Simulation summary

| Formula | Space group | System | Method | Remark | Magnetic moment [μ_B/atom] |
|---|---|---|---|---|---|
| Li2Ni5Si | P4/mmm | - | r2SCAN | the magnetic order is undecided | 0.00 |
| Fe₂Pt₃Pd₇ | C2/m | +3.6% shear strain between [010] and [100] | r2SCAN | - | 0.82 |
| NbMn₂Fe | P4/mmm | on the lattice of NbRu2Fe | r2SCAN | - | 1.92 |
| La₂CrO₂Se₂ | P-1 | - | r2SCAN | - | 0.00 |
| CeBi₂O₄Cl | P4/mmm | - | r2SCAN+U | - | 0.00 |
| PdNi | Cmcm | spins ferromagnetic | PBEsol | - | 0.52 |
| MgS | P6₃/mmc | - | r2SCAN | - | 0.00 |
| Hf7ZrO16 | P-1 | - | r2SCAN | - | 0.00 |